Simulation summary

Pd7Ag2Hg3Te4 in P2/m; r²SCAN+rVV10; unit cell volume (Z = 1): 309.3 Å³
AgScO2 in C2/m; r²SCAN; unit cell volume (Z = 2): 110.9 Å³